DFT (PBE) run on InGa2As3 (I-4m2) finished: unit cell volume (12 atoms) = 307.4 Å³